DFT results

SevenNet-0 (machine-learned potential) gives TiReGe [P6̄2m] a volume of the unit cell of 135.4 Å³, a number of atoms in the cell of 9 and a volume per atom of 15.04 Å³.
optB88-vdW gives GaAlSe₂ [R3m] a unit cell volume (hexagonal axes) of 303.8 Å³ and a number of formula units Z of 3.
PBE gives Ba3EuTe4 [Pm-3m] a volume of the conventional unit cell of 337.4 Å³ and a number of atoms in the cell of 8.
AM05 predicts that Sr₃CaMg₂Se₆ [C2] has a cell volume of 629.5 Å³, a number of atoms in the cell of 24 and a volume per atom of 26.23 Å³.
PET-OMat-S (machine-learned potential) gives K₂TlBr₃ [Immm] a conventional cell volume (Z = 2) of 457.6 Å³.
PBE gives vanadium monosulfide (VS) [R3̄m] a unit-cell volume (hexagonal axes, 6 atoms) of 92.80 Å³.
PET-OMAD-S+D3(BJ) (machine-learned potential) gives In₂Al₃As₅ [R3m] a cell volume V (hexagonal axes) of 726.6 Å³ and a number of formula units Z of 3.
r2SCAN+U gives PbFe2F6 [C2/c] a conventional cell volume of 519.1 Å³ and a number of atoms in the cell of 36.
r2SCAN+rVV10 predicts that Mo₂Tc [I4/mmm] has a unit cell volume of 90.84 Å³, a number of formula units Z of 2 and a volume per atom of 15.14 Å³.
PET-OMat-S (machine-learned potential) gives Pb₂CoNbO₆ [Fm3̄m] a cell volume V of 498.5 Å³ and a number of atoms in the cell of 40.
r2SCAN+U+rVV10 gives MnSn₂I₆ [C2/m] a volume of the conventional unit cell (Z = 2) of 641.0 Å³.
PBEsol predicts that Sr₄TeSe₃ [R3̄m] has a cell volume V (hexagonal axes) of 749.5 Å³, a number of formula units Z of 3 and a volume per atom of 31.23 Å³.
r2SCAN+rVV10 gives SiSF₈ [R3m] a volume of the unit cell (hexagonal axes) of 428.1 Å³ and a number of formula units Z of 3.
LDA gives Ga₂Al₂As₃Sb [R3m] a conventional cell volume (hexagonal axes) of 567.8 Å³ and a number of atoms in the cell of 24.
PBE predicts that OsFe₅Pt₂ [Cmmm] has a volume of the unit cell (16 atoms) of 207.8 Å³ and a volume per atom of 12.99 Å³.
r2SCANh gives monoclinic Y2O3 [C2/m] a cell volume (Z = 6) of 410.4 Å³ and a volume per atom of 13.68 Å³.
r2SCAN predicts that Au₂CdSiSe₂Te₂ [Fmm2] has a unit cell volume (Z = 4) of 899.9 Å³.
PBEsol gives IrCo [R3̄m] (remark: not the ground state) a conventional cell volume (hexagonal axes) of 74.87 Å³ and a number of atoms in the cell of 6.
CHGNet 0.3.0 (machine-learned potential) predicts that Zn₂OS [Pmmn] has a unit-cell volume of 112.5 Å³ and a number of atoms in the cell of 8.
HSE06 gives Pu₂InSi [P4/mmm] (remark: not the ground state; doubtful: it relaxed to a cell whose proportions differ from the given one's by over 8%) a unit-cell volume (Z = 1) of 97.08 Å³.
MACE-MPA-0+D3(BJ) (machine-learned potential) gives GeHf2O6 [C2] a unit cell volume (Z = 2) of 347.6 Å³.
r2SCAN+U predicts that Cs₄FeWO₈ [P2₁/m] has a unit cell volume of 621.9 Å³ and a number of formula units Z of 2.
PBEsol predicts that YInSe₂ [R3̄m] has a unit cell volume (hexagonal axes, 12 atoms) of 325.8 Å³.
r2SCAN predicts that IrPt5 [C2/m] has a conventional cell volume of 181.3 Å³, a number of atoms in the cell of 12 and a volume per atom of 15.11 Å³.
r2SCAN predicts that Tb₄Ti₃O₁₂ [R3̄] has a volume of the conventional unit cell (hexagonal axes) of 644.7 Å³, a number of atoms in the cell of 57 and a volume per atom of 11.31 Å³.
r2SCAN gives CaRuInGe₂ [I4/mmm] a unit cell volume (20 atoms) of 420.2 Å³.
r2SCAN+rVV10 predicts that Cs₂CuHSe₂ [C2/m] has a volume of the conventional unit cell (Z = 4) of 805.9 Å³.
rMS-RPBEl predicts that Mg2Y3Sc [P4/mmm] has a volume of the conventional unit cell (6 atoms) of 173.1 Å³ and a volume per atom of 28.86 Å³.
LDA gives Si₂Ge₃ [R3̄m] a cell volume V (hexagonal axes) of 642.3 Å³ and a number of formula units Z of 6.
r2SCAN predicts that BaZnGa2In [I-4m2] has a unit cell volume of 237.6 Å³, a number of atoms in the cell of 10 and a volume per atom of 23.76 Å³.
r2SCAN gives Co₂VN₃ [Imm2] a unit cell volume of 127.0 Å³ and a number of formula units Z of 2.
r2SCAN predicts that Rh₃Ir [I4/mmm] has a unit cell volume of 110.6 Å³, a number of atoms in the cell of 8 and a volume per atom of 13.82 Å³.